Computed values

Within r2SCAN, PdAu3 (I4/mmm, #139) is found to have a density of states at the Fermi level of 0.30 per eV per atom.
Within r2SCAN, Pd3Zn (Pm-3m) is found to have a density of states at the Fermi level of 1.00 per eV per atom.
Y6Al2CN (Fm-3m, #225) was studied in r2SCAN, where its density of states at the Fermi level equals 0.28 per eV per atom.
Within r2SCAN, BaPd3Cu2 (P6/mmm, #191) is found to have a density of states at the Fermi level of 0.31 per eV per atom.
FeIr4Al5 (P4/mmm, #123) was studied in r2SCAN, where its density of states at the Fermi level equals 0.15 per eV per atom.
Within r2SCAN, Cr4GaGeN2 (P-6m2, #187) is found to have a density of states at the Fermi level of 0.53 per eV per atom.
Within r2SCAN, Li3CdSi (Cmcm, #63) is found to have a density of states at the Fermi level of 0.17 per eV per atom.
Within r2SCAN, TiCo4Rh (F-43m, #216) is found to have a density of states at the Fermi level of 0.70 per eV per atom.
Sc6BiP2Se3 (C2/m, #12) was studied in r2SCAN, where its density of states at the Fermi level equals 0.37 per eV per atom.
Within r2SCAN, Y4Cu3O4S4 (I-42m, #121) is found to have a density of states at the Fermi level of 0.40 per eV per atom.
BaSrMgTaO6 (F-43m, #216) was studied in r2SCAN, where its density of states at the Fermi level equals 0.41 per eV per atom.
YMgB14 (Imma) was studied in r2SCAN, where its density of states at the Fermi level equals 0.11 per eV per atom.